DFT results

Crystal; Space group; Functional; Result
KNdPdO3; C2/m, #12; r2SCAN meta-GGA; "K 3p orbital occupancy per atom 6.0; normalized first moment of the occupied K 3p projected density of states about the VBM -13.04 eV; Nd 5d orbital occupancy per atom 1.3; normalized first moment of the occupied Nd 5d projected density of states about the VBM -3.19 eV; Pd 4d orbital occupancy per atom 8.5; normalized first moment of the occupied Pd 4d projected density of states about the VBM -2.46 eV"
Y4AuSe2S; P2/m; r2SCAN meta-GGA; "S 3p orbital occupancy per atom 4.7; occupied S 3p band centre relative to EF -5.06 eV"
MnSc2CrO6; P21/c; r2SCAN+U; "O 2p orbital occupancy per atom 5.0; normalized first moment of the occupied O 2p projected density of states about the VBM -3.47 eV"
RuCuZnAl; Pmmm, #47; r2SCAN meta-GGA; "Al 3p orbital occupancy per atom 2.4; occupied Al 3p band centre relative to EF -4.45 eV"
Na2SO4·8H2O; P-1, #2; r2SCAN+rVV10; "H 1s orbital occupancy per atom 0.4; normalized first moment of the occupied H 1s projected density of states about the VBM -6.12 eV; S 3p orbital occupancy per atom 1.2; normalized first moment of the occupied S 3p projected density of states about the VBM -5.56 eV; O 2p orbital occupancy per atom 5.0; normalized first moment of the occupied O 2p projected density of states about the VBM -2.75 eV"
Rb3K2AgBr6; C2/m; r2SCAN+rVV10; "Rb 4p orbital occupancy per atom 6.0; normalized first moment of the occupied Rb 4p projected density of states about the VBM -9.64 eV; K 3p orbital occupancy per atom 6.0; normalized first moment of the occupied K 3p projected density of states about the VBM -12.15 eV; Ag 4d orbital occupancy per atom 10; normalized first moment of the occupied Ag 4d projected density of states about the VBM -1.46 eV"
Tl2MoCl2F4; C2/m, #12; r2SCAN+U; "Cl 3p orbital occupancy per atom 5.4; normalized first moment of the occupied Cl 3p projected density of states about the VBM -2.34 eV; F 2p orbital occupancy per atom 5.5; normalized first moment of the occupied F 2p projected density of states about the VBM -4.14 eV"
KBi3O4Cl2; Cmcm, #63; r2SCAN meta-GGA; "O 2p orbital occupancy per atom 5.0; normalized first moment of the occupied O 2p projected density of states about the VBM -2.19 eV; Cl 3p orbital occupancy per atom 5.7; normalized first moment of the occupied Cl 3p projected density of states about the VBM -1.48 eV"
Ca3AuGa3Sn2; P-62m; r2SCAN meta-GGA; "Au 5d orbital occupancy per atom 9.6; occupied Au 5d band centre relative to EF -5.10 eV; Ga 4s orbital occupancy per atom 1.3; occupied Ga 4s band centre relative to EF -6.20 eV; Ga 4p orbital occupancy per atom 2.4; occupied Ga 4p band centre relative to EF -3.14 eV"
ZnInF3; Pm-3m; r2SCAN meta-GGA; "F 2p orbital occupancy per atom 5.7; normalized first moment of the occupied F 2p projected density of states about the VBM -4.57 eV"
YRh4Si2; Pnma, #62; r2SCAN meta-GGA; "Y 4d orbital occupancy per atom 2.0; occupied Y 4d band centre relative to EF -3.17 eV; Rh 4d orbital occupancy per atom 8.4; occupied Rh 4d band centre relative to EF -2.81 eV; Si 3p orbital occupancy per atom 2.7; occupied Si 3p band centre relative to EF -4.31 eV"
Cs2InPuBr6; P21/c; r2SCAN+U; "Cs 5p orbital occupancy per atom 6.0; normalized first moment of the occupied Cs 5p projected density of states about the VBM -7.77 eV; In 5s orbital occupancy per atom 1.9; normalized first moment of the occupied In 5s projected density of states about the VBM -2.36 eV; In 5p orbital occupancy per atom 0.8; Pu 6d orbital occupancy per atom 1.9"
LiTl2TaS4; C2; r2SCAN+rVV10; "Tl 6s orbital occupancy per atom 1.9; normalized first moment of the occupied Tl 6s projected density of states about the VBM -4.01 eV; Tl 6p orbital occupancy per atom 0.9; Ta 5d orbital occupancy per atom 3.6; S 3p orbital occupancy per atom 4.6; normalized first moment of the occupied S 3p projected density of states about the VBM -2.13 eV"
molybdic oxide (MoO3); Cmcm, #63; r2SCAN+rVV10; "Mo 4d orbital occupancy per atom 3.3; normalized first moment of the occupied Mo 4d projected density of states about the VBM -4.65 eV; O 2p orbital occupancy per atom 4.7; normalized first moment of the occupied O 2p projected density of states about the VBM -2.96 eV"
Bi2AuO5; P4/ncc, #130; r2SCAN meta-GGA; "O 2p orbital occupancy per atom 4.9; occupied O 2p band centre relative to EF -3.10 eV"
Hf2Ru3In; P4/mmm; r2SCAN meta-GGA; "In 5p orbital occupancy per atom 2.1; occupied In 5p band centre relative to EF -3.38 eV"
Al5Si; Cmmm, #65; r2SCAN meta-GGA; "Al 3p orbital occupancy per atom 2.0; occupied Al 3p band centre relative to EF -4.84 eV; Si 3p orbital occupancy per atom 2.7; occupied Si 3p band centre relative to EF -4.44 eV"
C8H7BrO2; P21, #4; r2SCAN+rVV10; "Br 4p orbital occupancy per atom 5.0; normalized first moment of the occupied Br 4p projected density of states about the VBM -2.14 eV"
Y5Rh6Zn; Immm, #71; r2SCAN meta-GGA; "Y 4d orbital occupancy per atom 2.0; occupied Y 4d band centre relative to EF -2.64 eV; Rh 4d orbital occupancy per atom 8.5; occupied Rh 4d band centre relative to EF -2.42 eV; Zn 3d orbital occupancy per atom 10; occupied Zn 3d band centre relative to EF -7.02 eV"
CaAgZn; Pnma, #62; r2SCAN meta-GGA; "Ag 4d orbital occupancy per atom 9.9; occupied Ag 4d band centre relative to EF -5.16 eV; Zn 3d orbital occupancy per atom 10; occupied Zn 3d band centre relative to EF -7.44 eV"
Sc2CoNi3; P63/mmc; r2SCAN meta-GGA; "Sc 3d orbital occupancy per atom 2.0; occupied Sc 3d band centre relative to EF -2.23 eV; Co 3d orbital occupancy per atom 7.8; occupied Co 3d band centre relative to EF -2.50 eV; Ni 3d orbital occupancy per atom 8.8; occupied Ni 3d band centre relative to EF -2.18 eV"
CsH2ClF8; P-1, #2; r2SCAN meta-GGA; "F 2p orbital occupancy per atom 5.4; normalized first moment of the occupied F 2p projected density of states about the VBM -2.71 eV"
V2Ni3Ru; Cmmm, #65; r2SCAN meta-GGA; "V 3d orbital occupancy per atom 3.9; occupied V 3d band centre relative to EF -2.40 eV; Ni 3d orbital occupancy per atom 8.8; occupied Ni 3d band centre relative to EF -2.39 eV; Ru 4d orbital occupancy per atom 7.4; occupied Ru 4d band centre relative to EF -3.35 eV"
Mg4In4Ga; I4/mmm, #139; r2SCAN meta-GGA; "Ga 4p orbital occupancy per atom 2.7; occupied Ga 4p band centre relative to EF -3.08 eV"
Ba3V2N4; Imma, #74; r2SCAN meta-GGA; "Ba 5p orbital occupancy per atom 6.0; occupied Ba 5p band centre relative to EF -14.22 eV; V 3d orbital occupancy per atom 3.3; occupied V 3d band centre relative to EF -4.07 eV; N 2p orbital occupancy per atom 4.2; occupied N 2p band centre relative to EF -4.39 eV"
C12H8N6; P21/c; r2SCAN+rVV10; "C 2p orbital occupancy per atom 2.7; normalized first moment of the occupied C 2p projected density of states about the VBM -5.23 eV; H 1s orbital occupancy per atom 0.7; normalized first moment of the occupied H 1s projected density of states about the VBM -5.94 eV; N 2p orbital occupancy per atom 3.3; normalized first moment of the occupied N 2p projected density of states about the VBM -4.19 eV"
CsRaVSe4; P21/m, #11; r2SCAN+rVV10; "Cs 5p orbital occupancy per atom 6.0; normalized first moment of the occupied Cs 5p projected density of states about the VBM -7.82 eV; V 3d orbital occupancy per atom 3.8; normalized first moment of the occupied V 3d projected density of states about the VBM -2.20 eV; Se 4p orbital occupancy per atom 4.8; normalized first moment of the occupied Se 4p projected density of states about the VBM -1.83 eV"
potassium molybdate(VI) (K2MoO4); C2/m, #12; r2SCAN meta-GGA; "K 3p orbital occupancy per atom 6.0; normalized first moment of the occupied K 3p projected density of states about the VBM -10.99 eV; Mo 4d orbital occupancy per atom 3.5; normalized first moment of the occupied Mo 4d projected density of states about the VBM -3.14 eV; O 2p orbital occupancy per atom 4.9; normalized first moment of the occupied O 2p projected density of states about the VBM -1.43 eV"
RbVF4·2H2O; C2/c; r2SCAN+U; "Rb 4p orbital occupancy per atom 6.0; normalized first moment of the occupied Rb 4p projected density of states about the VBM -9.75 eV; V 3d orbital occupancy per atom 3.0; normalized first moment of the occupied V 3d projected density of states about the VBM -2.22 eV; O 2p orbital occupancy per atom 5.0; normalized first moment of the occupied O 2p projected density of states about the VBM -5.57 eV"
Ir5CuGa6; P2/m; r2SCAN meta-GGA; "Ga 4p orbital occupancy per atom 2.2; occupied Ga 4p band centre relative to EF -5.11 eV"
RbLa2C6O6N6Cl; P63/m, #176; r2SCAN meta-GGA; "Rb 4p orbital occupancy per atom 6.0; normalized first moment of the occupied Rb 4p projected density of states about the VBM -8.55 eV; La 5d orbital occupancy per atom 1.1; normalized first moment of the occupied La 5d projected density of states about the VBM -2.57 eV; La 4f orbital occupancy per atom 0.2; normalized first moment of the occupied La 4f projected density of states about the VBM -1.54 eV"
BaBiBS4; P21/m, #11; r2SCAN meta-GGA; "S 3p orbital occupancy per atom 4.7; normalized first moment of the occupied S 3p projected density of states about the VBM -2.17 eV"